Task: estimate the r2SCAN result for AlB2-type yttrium diboride.
Answer: resistivity times mean free path, ρλ (in the basal plane) 11.12 10⁻¹⁶ Ω m² and resistivity times mean free path, ρλ (along c) 15.21 10⁻¹⁶ Ω m²

Task: estimate the r2SCAN result for LiAu2Ga in P4/mmm.
Answer: volume 15.9 Å³/atom